DFT results

With r2SCAN+rVV10, we obtain for monoclinic ordered Ba0.5Sr0.5SnSe2 [P2/m] a G-modulus of 26.0 GPa, a modulus of elasticity of 66.1 GPa, a Poisson's ratio ν of 0.27, a density ρ of 5.32 g/cm^3, a modulus of hydrostatic compression of 48.5 GPa and a universal anisotropy factor AU of 1.9.

With DFT-LDA, we obtain for trigonal ordered Zr0.2Ti0.8Te2 [P-3m1] a D(E) averaged from about 0.4 eV below to about 0.4 eV above EF of 0.536 states/eV per atom.